When monoclinic PbCu$_4$(SeO$_3$)$_4$Br$_2$ [C2/c, monoclinic] is calculated with r2SCAN+U, the magnitude of the Cu spin magnetic moment with spin-orbit coupling is 0.71 Bohr magnetons.
When cubic BaSrTlTaO$_6$ [F$\bar{4}$3m, cubic] is calculated with r2SCAN+D3(BJ)-ATM, the ΔE$_f$ is -2.67 eV per atom.
We ran r2SCAN+U on hexagonal yttrium vanadium oxide YVO$_3$ [P6$_3$cm, hexagonal] and found that its magnetic moment per atom is 0.00 μB/atom.
We ran r2SCAN on Mg3Zn2In [Cmmm] and found that its real part of the dielectric function at 633 nm is -18 and its imaginary part of the dielectric constant at a wavelength of 633 nm is 12.